Calculated properties

Calculations on In5As3S3 (No. 8) with r2SCAN meta-GGA yield a mean atomic volume of 28.1 Å^3/atom.
Calculations on Cs8Bi2Te (No. 71) with r²SCAN shifted to the HSE06 gap+SOC yield a calculated excess of the optical onset over the energy gap of 0.39 eV, a threshold energy for direct absorption of 10 per micrometer of 1.64 eV, an optical absorption coefficient for vertical transitions at a wavelength of 589 nm of 24 per μm and a theoretical maximum power conversion efficiency of a 0.5 μm thick solar cell from direct absorption of 13.2 %.
Calculations on Y3TlN (No. 221) with r2SCAN meta-GGA yield a ΔHf of -1.11 eV atom⁻¹.
Calculations on Ba2Sr2GeTe2 (No. 43) with r²SCANh yield a calculated direct gap Eg^dir of 1.47 eV, a calculated SOC-corrected band gap of 1.44 eV, a theoretical density of 4.93 g/cm3 and a decomposition energy ΔEd (compound minus competing phases) of 72 meV/atom.
Calculations on Co8Si (I4/mmm) with r2SCAN meta-GGA yield a ΔHf of -0.05 eV atom⁻¹.
Calculations on OsOF5 (No. 62) with r²SCAN+rVV10 yield an effective density of states in the valence band at 300 K of 2.6e+21 cm^-3, an energy separation to the next valence band of the same spin of 0.00 eV and a separation of the valence-band edges of the two spin channels of 2.04 eV.
Calculations on Mg on the Y site (MgY) in YAG (Y3Al5O12) with DD-RSH-CAM yield a zero-phonon line (ZPL) for electron capture at q = 0 of 5.65 eV, a relaxation energy for electron capture in charge state 0 of 1.57 eV, a ⟨ħω⟩ (e⁻ capture, initial q = 0) of 68 meV, a lower-bound Huang-Rhys factor for capture of an electron by the defect with charge 0 of 23.2, a classical nonradiative multiphonon (NMP) barrier for electron capture in charge state 0 of 2.64 eV and an emission peak energy for radiative electron capture in charge state 0 of 4.07 eV.
Calculations on Ta2In3 (No. 83) with MACE-MPA-0 (machine-learned potential) yield a Voigt–Reuss–Hill shear modulus of 35.07 GPa, a polycrystalline Young's modulus (Hill) of 96.21 GPa, a c11 of 169.0 GPa, a c12 of 106.3 GPa, a c13 of 104.1 GPa and a c33 of 159.2 GPa.
With DFT (PBEsol), we obtain for Co2NiSi3 (C2/m) a calculated band gap of 0.00 eV.
Calculations on B2 ScAg (No. 221) with r2SCAN meta-GGA yield a calculated band gap of 0.00 eV.
With r²SCAN+U+rVV10, we obtain for BiFe3O6 (No. 57) a largest atomic magnetic moment of 3.94 μ_B, a net magnetization of 0.00 T and an energy advantage of parallel spin alignment over the best alternative arrangement of -147 meV per magnetic atom.
Calculations on Zr3InS (C2/m) with r2SCAN meta-GGA yield a Zr 4d projected DOS at the Fermi level (states/eV per Zr atom) of 0.68, an In 5s projected DOS at the Fermi level (states/eV per In atom) of 0.009, an In 5p projected DOS at the Fermi level (states/eV per In atom) of 0.17 and a S 3p projected DOS at the Fermi level (states/eV per S atom) of 0.037.
Calculations on SrAg5Te4 (Immm) with r²SCAN+rVV10 yield an electric field gradient Vzz at Sr of -1.07 ×10²¹ V/m², an asymmetry parameter η of the Sr EFG tensor of 0.63, a magnitude of CQ(Sr) of 7.91 MHz and a position of the highest-frequency peak in the strontium NQR spectrum of 1.28 MHz.
Calculations on Fe on V's site in Ba3V2O8 (R-3m) with r²SCAN with HSE06 band edges (remark: further charges may be stable) yield a number of unpaired spins in charge state +1 of 2, a number of unpaired spins in charge state 0 of 3, a number of unpaired spins in charge state -1 of 4 and a number of unpaired spins in charge state -2 of 5.
With r2SCAN meta-GGA, we obtain for LaMn2Si2 (No. 139) an intermediate principal plasma energy normalized to the largest of 0.77, an integrated solar absorptance A_sol of an optically flat surface of 52 %, a visible light transmittance of a film 10 nm thick of 20 %, a −ε′/ε″ (633 nm) of 0.00, a reflectance R at λ = 633 nm of 49 % and a reflectivity difference ΔR between polarisations at λ = 633 nm of 8 points.
Calculations on CsTa2(P3O10)(PO4)2 (No. 2) with r²SCAN shifted to the HSE06 gap yield a threshold energy for direct absorption of 1 per micrometer of 5.08 eV, a calculated excess of the optical onset over the energy gap of 0.45 eV, a threshold energy for direct absorption of 10 per micrometer of 5.39 eV, an optical absorption coefficient for vertical transitions at a wavelength of 589 nm of 0.00 per μm and a theoretical maximum power conversion efficiency of a 0.5 μm thick solar cell from direct absorption of 0.0 %.
With r2SCAN meta-GGA, we obtain for pyrite-type RuS2 (Pa-3) a calculated maximum bandgap in the neighbourhood of the Fermi energy of 0.902 eV and a calculated HOMO-LUMO gap of 0.902 eV. Experimentally, RuS2 (Pa-3) has a band gap of 1.4 eV.
With r2SCAN meta-GGA, we obtain for RaMg2S3 (Immm) an energy above the convex hull of 9 meV/atom, a cohesive energy Ec of 4.16 eV atom⁻¹, a theoretical density of 4.29 g/cm3 and an E_form (SOC) of -1.868 eV atom⁻¹.
With r²SCAN+U, we obtain for hexagonal Cs2NaFeF6 (absolute temperature 300 K) a cubic anharmonicity of the forces at classical thermal amplitudes as a percentage of the harmonic term of 24, a 100 × τ_4ph⁻¹/τ_total⁻¹ for heat-carrying modes of 13 and a tunnelling contribution as a percentage of thermal conductivity of 21.
With r2SCAN meta-GGA, we obtain for RbSrPO4 (No. 11) a hole effective mass along the b axis of 11 mₑ, a mh* at 7° from [101] of 11 mₑ and a mh* at 8° from [10−1] of 41 mₑ.
With DFT (PBEsol), we obtain for HfPdCu (No. 107) a bulk modulus of 168 GPa.
Calculations on Sr5Ge3 (I4/mcm) with r2SCAN meta-GGA yield an avg. Bader vol. (Sr) of 23.6 Å³ and an avg. Bader vol. (Ge) of 48.3 Å³.
With r²SCAN+SOC, we obtain for electrons in chalcopyrite AgGaSe2 (I-42d) a S at carrier concentration 1e+18 cm⁻³ and T = 900 K of -354 uV/K, a S at carrier concentration 1e+19 cm⁻³ and T = 900 K of -178 uV/K and a S at carrier concentration 1e+20 cm⁻³ and T = 900 K of -64 uV/K.
Calculations on LiY3Rh2 (No. 164) with r2SCAN meta-GGA yield a nearest-neighbour Y–Rh distance of 2.93 Å and a nearest-neighbour Li–Y distance of 3.01 Å.
With r2SCAN meta-GGA, we obtain for Ti3Rh (Immm) a σ_abs/V for a small spherical nanoparticle in water at λ = 400–700 nm of 14 μm²/μm³ and a σ_abs/V for a small spherical nanoparticle in water at λ = 700–1350 nm of 3.5 μm²/μm³.
Calculations on InSnTe (No. 166) with r²SCAN+SOC (remark: The undoped crystal's own electrons and holes change the coefficient by 10 μV/K or more up to 10¹⁸ per cm³ at 300 K, up to 10¹⁹ at 600 K and up to 10¹⁹ at 900 K, and the second set's often at heavier doping and lower temperature too. Those values, of which some even have their sign reversed, hang on the gap, and on giving electrons and holes the same relaxation time. r2SCAN usually makes a gap too narrow. HSE06 gives these bands a gap of 0.20 eV) yield an intrinsic conductivity per unit relaxation time (σ/τ) at T = 300 K of 0.27 ×10¹⁸ per Ω m s, an intrinsic conductivity per unit relaxation time (σ/τ) at T = 600 K of 0.93 ×10¹⁸ per Ω m s and an intrinsic conductivity per unit relaxation time (σ/τ) at T = 900 K of 2.0 ×10¹⁸ per Ω m s.
With r²SCAN with HSE06 band edges, we obtain for the Mg vacancy (VMg) in Mg6CdZnO8 (No. 123) (1a site (0, 0, 0), most favorable growth conditions for the defect) an energy of formation for net charge 0 with the electron chemical potential at the VBM of 2.02 eV, an energy of formation for net charge -1 with the electron chemical potential at the VBM of 2.06 eV and an energy of formation for net charge -2 with the electron chemical potential at the VBM of 2.23 eV.
Calculations on Ge(SeO3)2 (No. 14) with HSE06 hybrid DFT yield a mean atomic volume of 14.3 Å^3/atom.
Calculations on La4Ti5Si4O22 (No. 12) with HSE06 hybrid DFT yield a calculated band gap of 1.06 eV.
With r²SCAN+rVV10, we obtain for a Mg(0001) coating on Mo2C(110) an ideal work of separation of 2.85 J/m2, a work of adhesion (capped at twice the metal surface energy) of 1.33 J/m2, a Young–Dupré contact angle of 0 degrees and an interface distance d_int of 1.70 Å.
Calculations on C18H20N8O2Pd (No. 2) with r²SCAN+rVV10 yield a me* (5° from [100]) of 2.4 mₑ and an electron effective mass me* at 16° from c of 9.0 mₑ.
Calculations on Zn2NF (No. 33) with HSE06 hybrid DFT yield a calculated direct gap Eg^dir of 3.16 eV and a calculated SOC-corrected band gap of 3.16 eV. Measurements on Zn2NF (phase not stated) find a band gap of 2.8 eV.